DFT results

- hexagonal Sr2Cu2PAs (space group P-6m2, hexagonal): r2SCAN unit cell volume 129.1 Å³, number of formula units Z 1
- Sc2CBi (space group P63/mmc): PBEsol volume of the unit cell (Z = 2) 146.4 Å³
- rhombohedral AlGa3AsP3 (space group R3m, rhombohedral): GFN1-xTB (tight binding) unit-cell volume (hexagonal axes) 538.7 Å³, number of formula units Z 3
- A15-type V3Ge: PBEsol volume of the conventional unit cell (8 atoms) 105.0 Å³, volume per atom 13.13 Å³
- orthorhombic ZrNb3O8 (space group Pmm2, orthorhombic): SevenNet-0 (machine-learned potential) unit cell volume 233.4 Å³, number of atoms in the cell 12, volume per atom 19.45 Å³
- hexagonal LiCaSn (space group P-6m2, hexagonal): r2SCAN volume of the unit cell 225.0 Å³, number of atoms in the cell 9
- monoclinic ZrTiPd2Si4 (space group Pm, monoclinic): PBEsol volume of the conventional unit cell 121.7 Å³, number of formula units Z 1, volume per atom 15.21 Å³
- monoclinic TaVNb2O10 (space group Cm, monoclinic): PBEsol volume of the conventional unit cell 369.1 Å³, number of formula units Z 2, volume per atom 13.18 Å³
- beta-Co: PBE cell volume (4 atoms) 43.73 Å³, volume per atom 10.93 Å³
- hexagonal LuNi3Ga2 (space group P-62m, hexagonal): PBE cell volume (18 atoms) 265.3 Å³
- orthorhombic Ba2Si (space group Pnma, orthorhombic): vdW-DF3-opt1 conventional cell volume 438.2 Å³, number of atoms in the cell 12, volume per atom 36.51 Å³
- HfBr2Cl6 (space group C2/c): r²SCAN+rVV10 unit-cell volume (Z = 4) 1052 Å³, volume per atom 29.21 Å³
- In2GaAl2As5 (space group I-4m2): r2SCAN unit-cell volume 499.3 Å³, number of atoms in the cell 20, volume per atom 24.96 Å³
- rhombohedral BiMoN2 (space group R-3m, rhombohedral): MACE-MPA-0 (machine-learned potential) (remark: doubtful: it relaxed to a cell whose proportions differ from the given one's by over 8%) unit cell volume (hexagonal axes, Z = 3) 159.6 Å³
- monoclinic C2SiN4 (space group Cc, monoclinic): PBE volume of the conventional unit cell (28 atoms) 211.6 Å³, volume per atom 7.557 Å³
- tetragonal Fe2Ru9Cu (space group P4/mmm, tetragonal): PBEsol cell volume V 152.9 Å³, number of atoms in the cell 12